r2SCAN, for the best-conducting or the mean polarisation run on MgNiGa5 in P4/mmm finished: energy of the lowest plasmon for the best-conducting or the mean polarisation = 14.29 eV
PBEsol, for the best-conducting or the mean polarisation run on LiZnGa in Imm2, wavelength: 300, thickness: 10 finished: energy of the lowest plasmon for the best-conducting or the mean polarisation = 12.80 eV
PBE, for the best-conducting or the mean polarisation run on Sc3CuC4 in Immm, wavelength: 633, thickness: 10 finished: energy of the lowest plasmon for the best-conducting or the mean polarisation = 15.38 eV
PBEsol, for the best-conducting or the mean polarisation run on LiCaHg in Imm2, wavelength: 633, thickness: 10 (remark: above a zero of ε1 at 3.51 eV that is too damped to count) finished: energy of the lowest plasmon for the best-conducting or the mean polarisation = 6.83 eV
r2SCAN+rVV10, for the best-conducting or the mean polarisation run on YBC in Cmcm finished: energy of the lowest plasmon for the best-conducting or the mean polarisation = 17.50 eV
r2SCAN, for the best-conducting or the mean polarisation run on ScAl2 in P6_3/mmc finished: energy of the lowest plasmon for the best-conducting or the mean polarisation = 15.17 eV
r2SCAN, for the best-conducting or the mean polarisation run on Cu3Al in I4/mmm finished: energy of the lowest plasmon for the best-conducting or the mean polarisation = 17.93 eV
r2SCAN, for the best-conducting or the mean polarisation run on Nb3B5 in P-62m finished: energy of the lowest plasmon for the best-conducting or the mean polarisation = 23.12 eV
PBEsol, for the best-conducting or the mean polarisation run on SrBiI in P4/nmm, wavelength: 633, thickness: 10 finished: energy of the lowest plasmon for the best-conducting or the mean polarisation = 2.33 eV
r2SCAN, for the best-conducting or the mean polarisation run on MgPt in P4/mmm, wavelength: 633, thickness: 10 finished: energy of the lowest plasmon for the best-conducting or the mean polarisation = 16.02 eV
r2SCAN+rVV10, for the best-conducting or the mean polarisation run on NaBi in P4/mmm finished: energy of the lowest plasmon for the best-conducting or the mean polarisation = 3.65 eV
r2SCAN, for the best-conducting or the mean polarisation run on Zr3Si2 in P4/mbm (remark: above a zero of ε1 at 1.17 eV that is too damped to count) finished: energy of the lowest plasmon for the best-conducting or the mean polarisation = 17.83 eV
r2SCAN, for the best-conducting or the mean polarisation run on MgZnAl in Amm2 finished: energy of the lowest plasmon for the best-conducting or the mean polarisation = 13.39 eV
r2SCAN, for the best-conducting or the mean polarisation run on Zr3Cu4Si2 in P-62m (remark: above a zero of ε1 at 1.18 eV that is too damped to count) finished: energy of the lowest plasmon for the best-conducting or the mean polarisation = 16.36 eV
r2SCAN, for the best-conducting or the mean polarisation run on MgZn2-type ZrTc2 finished: energy of the lowest plasmon for the best-conducting or the mean polarisation = 10.49 eV
r2SCAN, for the best-conducting or the mean polarisation run on Sr4Ti5P2O9 in P4/mbm, wavelength: 555, thickness: 200 (remark: above a zero of ε1 at 1.61 eV that is too damped to count) finished: energy of the lowest plasmon for the best-conducting or the mean polarisation = 13.31 eV
r2SCAN, for the best-conducting or the mean polarisation run on Lu3Si5 in P-62m finished: energy of the lowest plasmon for the best-conducting or the mean polarisation = 17.10 eV
r2SCAN, for the best-conducting or the mean polarisation run on Sr4Bi3Te in Pm-3m finished: energy of the lowest plasmon for the best-conducting or the mean polarisation = 9.50 eV
r2SCAN+rVV10, for the best-conducting or the mean polarisation run on Cu2Au2Sn5 in R3m finished: energy of the lowest plasmon for the best-conducting or the mean polarisation = 13.82 eV
r2SCAN+rVV10, for the best-conducting or the mean polarisation run on BaMg4Cd4 in I4/mmm finished: energy of the lowest plasmon for the best-conducting or the mean polarisation = 8.79 eV
r2SCAN, for the best-conducting or the mean polarisation run on KSrBiBr2 in P4/nmm finished: energy of the lowest plasmon for the best-conducting or the mean polarisation = 2.40 eV
PBEsol, for the best-conducting or the mean polarisation run on Mg2Ag2In in R3m, wavelength: 300, thickness: 10 finished: energy of the lowest plasmon for the best-conducting or the mean polarisation = 10.82 eV
r2SCAN+rVV10, for the best-conducting or the mean polarisation run on Cu5SnSb3 in Imm2 finished: energy of the lowest plasmon for the best-conducting or the mean polarisation = 15.28 eV
r2SCAN, for the best-conducting or the mean polarisation run on ThCoB in P4/nmm (remark: above a zero of ε1 at 3.07 eV that is too damped to count) finished: energy of the lowest plasmon for the best-conducting or the mean polarisation = 14.16 eV
r2SCAN+rVV10, for the best-conducting or the mean polarisation run on 1T-zirconium ditelluride finished: energy of the lowest plasmon for the best-conducting or the mean polarisation = 17.05 eV
r2SCAN, for the best-conducting or the mean polarisation run on CaRhSi in Pnma finished: energy of the lowest plasmon for the best-conducting or the mean polarisation = 15.68 eV
r2SCAN+rVV10, for the best-conducting or the mean polarisation run on LiSc3Zn8 in Pmmm, wavelength: 633, thickness: 10 finished: energy of the lowest plasmon for the best-conducting or the mean polarisation = 14.27 eV
r2SCAN, for the best-conducting or the mean polarisation run on kagome CoSn finished: energy of the lowest plasmon for the best-conducting or the mean polarisation = 15.88 eV
r2SCAN+rVV10, for the best-conducting or the mean polarisation run on CsMgPo3 in Cmcm finished: energy of the lowest plasmon for the best-conducting or the mean polarisation = 3.16 eV
PBEsol, for the best-conducting or the mean polarisation run on MgAuIn in F-43m, wavelength: 633, thickness: 10 finished: energy of the lowest plasmon for the best-conducting or the mean polarisation = 2.55 eV
r2SCAN, for the best-conducting or the mean polarisation run on Sc3Ti2N5 in C2/m finished: energy of the lowest plasmon for the best-conducting or the mean polarisation = 1.86 eV
r2SCAN, for the best-conducting or the mean polarisation run on fluorite-type copper dialuminide in Fm-3m finished: energy of the lowest plasmon for the best-conducting or the mean polarisation = 1.93 eV